First-principles data

## AuYSe2 (space group #46)
DFT-r2SCAN results
shear elastic modulus: 26.3 GPa
Young's modulus (Y): 67.6 GPa
Poisson's ratio σ: 0.28
D_calc: 7.71 g/cm^3
incompressibility K: 48.0 GPa
elastic anisotropy index Aᵁ: 1.8

## KGeP (space group #160)
SG4 results
Debye temperature derived from elastic moduli: 328.4 K

## Pd2Mg5Sc4 (space group #10)
DFT-r2SCAN results
density of electronic states at εF: 0.70 per eV per atom

## Al3CoY8 (space group #186)
DFT-r2SCAN results
heat of formation: -0.30 eV atom⁻¹

## TiGe (space group #187)
HISS results
wavenumber of the lowest-lying optical phonon at the Brillouin zone centre (negative if imaginary): -53.29 cm⁻¹

## SrH2 (space group #62), at the lattice parameters of CaH2
TASK results
calculated band gap: 4.64 eV

## Sn5Pd4Mg (space group #12)
DFT-r2SCAN results
Re(ε) at 633 nm: -9.6
imaginary dielectric function ε2(633 nm): 23

## Pb2ZnZr (space group #123), pressure: 1.5 GPa
SevenNet-0 (machine-learned potential) results
wavenumber of the lowest-lying optical phonon at the Brillouin zone centre (negative if imaginary): 18.67 cm⁻¹

## Cs4SrSn3Se9 (space group R3)
r2SCAN+rVV10 results
shear elastic modulus: 11.0 GPa
Young's modulus (Y): 27.9 GPa
Poisson's ratio σ: 0.27
D_calc: 4.72 g/cm^3
incompressibility K: 20.1 GPa
elastic anisotropy index Aᵁ: 0.16

## AlCoTi(001) surface (space group #63), 6.0 Å thin film
DFT-HSE06 results
calculated band gap: 0.00 eV

## TiMgLa2O6 (space group #14), vacancy on the O sublattice, atomic position 4e: 0.33, 0.22, 0.04
DD-RSH-CAM results
remark: further charges may be stable
transition level ε(+1/+2) measured from the VBM: 4.00 eV
transition level ε(+1/+2) measured down from the CBM: 2.23 eV
transition level ε(0/+1) measured from the VBM: 4.69 eV
transition level ε(0/+1) measured down from the CBM: 1.54 eV

## YIr2 on GaN(0001)
r2SCAN with HSE06 band edges results
remark: this method failed its lab check
n-type barrier height: 1.56 eV
p-type barrier height: 1.59 eV

## Sc10Sn3Bi3 (space group P-62m)
DFT-r2SCAN results
worst-axis resistivity scaling figure of merit ρ0 × λ: 68.1 ×10⁻¹⁶ Ω m²
transport spin polarisation: 54 %

## D03 YMg3 (space group Fm-3m)
DFT-r2SCAN results
L*: 82
a* value: -5
CIELAB b*: 6
CIELAB chroma C*: 8

## Al7CuLaCa (space group #99)
DFT-r2SCAN results
400–700 nm absorption cross section per volume of a sphere in water in the small-particle limit: 11 μm²/μm³
700–1350 nm absorption cross section per volume of a sphere in water in the small-particle limit: 4.1 μm²/μm³

## Y6SiP2Te3 (space group #12)
r2SCAN+rVV10 results
Bader volume averaged over Y sites: 16.1 Å3
Bader volume averaged over Si sites: 34.4 Å3
Bader volume averaged over P sites: 32.1 Å3
Bader volume averaged over Te sites: 39.5 Å3

## MoS3 (space group #74)
DFT-r2SCAN results
D_calc: 4.130 g/cm^3
average distance from each atom to its closest neighbor: 2.232 Å
length of lattice vector a: 6.842 Å
b-axis length: 8.021 Å
cell parameter along the c axis: 5.631 Å
average distance from the S site to the atoms in its nearest-neighbour shell: 2.232 Å

## InHfSe (space group #129)
optB86b-vdW results
density of states within about 0.2 eV of the Fermi energy: 0.416 states/eV per atom

## CdAg2SiSe2S2 (space group #5)
DFT-r2SCAN results
Bader volume averaged over Ag sites: 22.6 Å3
Bader volume averaged over Cd sites: 21.4 Å3
Bader volume averaged over Si sites: 7.4 Å3
Bader volume averaged over Se sites: 31.5 Å3
Bader volume averaged over S sites: 27.0 Å3

## B3NP2 (space group #156)
DFT-PBEsol results
me*: 0.41 m₀

## VPuNaCl6 (space group #163)
r2SCAN+U+rVV10 results
V–Cl nearest-neighbor distance: 2.50 Å
Pu–Cl nearest-neighbor distance: 2.72 Å
Na–Cl nearest-neighbor distance: 2.79 Å

## fluorite CaF2, F–vacancy complex (F(i)–V(Ca))
DFT-HSE06 results
remark: the host may rearrange around v_Ca–F_i(+2); the host may rearrange around v_Ca(+1); a lower state of v_Ca(+1) may be missing; the host may rearrange around F_i(+1)
association energy (energy cost of separating the pair) for V(Ca)^{+1} + F(i)^{+1} ⇌ (V(Ca)-F(i))^{+2}: 0.61 eV

## Li3SbO4 (space group #13), hole carriers
HSE06 + spin-orbit coupling results
Seebeck coefficient at 300 K and a carrier concentration of 1e+18 cm⁻³: 710 uV/K
Seebeck coefficient at 300 K and a carrier concentration of 1e+19 cm⁻³: 512 uV/K
Seebeck coefficient at 300 K and a carrier concentration of 1e+20 cm⁻³: 318 uV/K
Seebeck coefficient at 300 K and a carrier concentration of 1e+21 cm⁻³: 151 uV/K

## TiAs2O7 (space group #14)
DFT-r2SCAN results
O 2p PDOS per atom integrated over occupied states: 4.9
VBM-referenced center of mass of the occupied O 2p partial DOS: -2.20 eV

## LaCa2O3 (space group #164)
MACE-MPA-0 (machine-learned potential) results
heat of formation: -3.00 eV atom⁻¹

## Al12Ru4Ce3 (space group #194), neutral vacancy on the Al sublattice, 2b lattice site, (x, y, z) = (0, 0, 0.25), Al-rich chemical potential limit
DFT-r2SCAN results
defect formation energy: 2.08 eV

## InHg2AgS4 (space group #121), uniaxial strain ε = +1% along [001]
DFT-r2SCAN results
wavenumber of the lowest-lying optical phonon at the Brillouin zone centre (negative if imaginary): 25.71 cm⁻¹

## Sn2EuP2 (space group #166)
r2SCAN+rVV10 results
wavelength of the dip in R(λ): 560 nm
reflectivity at the dip: 42 %

## PdCr2O6 (space group P42/mnm)
r2SCAN+U results
total magnetic moment per atom: 0.44 μB/atom

## Zr(0001) on a CuInSe2(101) substrate
r2SCAN+rVV10 results
shortest interatomic distance across the interface: 2.61 Å
dipole-induced potential shift at the interface: -0.76 eV

## AlGa7P8 (space group #216), Si replacing Ga, 4a site (0, 0, 0), most favorable growth conditions for the defect
r2SCAN with HSE06 band edges results
formation energy at the VBM for charge state +1: -0.95 eV
formation energy at the VBM for charge state 0: 1.28 eV
formation energy at the VBM for charge state -1: 3.75 eV

## In17Sb13Se70 glass
r2SCAN+rVV10 results
material density: 5.121 g/cm^3
Young's modulus (Y): 21.276 GPa
avg. bond length: 2.632 Å
formation energy: -0.265 eV atom⁻¹